Calculated properties

formula & symmetry & system & functional & remark & result \\
\hline
monoclinic HfO$_2$ & P2$_1$/c & complex of a scandium atom occupying a hafnium lattice site and the hydrogen interstitial & HSE06 hybrid DFT & - & binding energy for ($\mathrm{Sc_{Hf}}$-$\mathrm{H_{i}}$)$^{•}$ from $\mathrm{Sc_{Hf}}^{×}$ + $\mathrm{H_{i}}^{•}$ (energy released on pairing) 0.27 eV; binding energy for ($\mathrm{Sc_{Hf}}$-$\mathrm{H_{i}}$)$^{×}$ from $\mathrm{Sc_{Hf}}$′ + $\mathrm{H_{i}}^{•}$ (energy released on pairing) 0.50 eV; binding energy for ($\mathrm{Sc_{Hf}}$-$\mathrm{H_{i}}$)′′ from $\mathrm{Sc_{Hf}}$′ + $\mathrm{H_{i}}$′ (energy released on pairing) -0.13 eV \\
m-ZrO$_2$ & - & complex of the oxygen self-interstitial and the oxygen self-interstitial & HSE06 hybrid DFT & - & binding energy for E$_F$ at midgap (energy released on pairing) -0.07 eV; binding energy for E$_F$ at the CBM (energy released on pairing) -0.37 eV \\
ordered Hf$_{0.5}$Zr$_{0.5}$O$_2$ & Pc & complex of a hafnium vacancy and the hydrogen interstitial, ordered alloy phase & HSE06 hybrid DFT & v_Hf–H_i(-5) may not be converged; v_Hf can rearrange into a lower defect & binding energy for ($\mathrm{V_{Hf}}$-$\mathrm{H_{i}}$)′′′′′ from $\mathrm{V_{Hf}}$′′′′ + $\mathrm{H_{i}}$′ (energy released on pairing) 0.18 eV \\
diamond cubic Si & Fd-3m & Te on Si's site next to interstitial C & HSE06 hybrid DFT & the host may rearrange around Te_Si–C_i(0) & binding energy for E$_F$ at the CBM (energy released on pairing) 1.52 eV; binding energy for neutral defects (energy released on pairing) 1.65 eV \\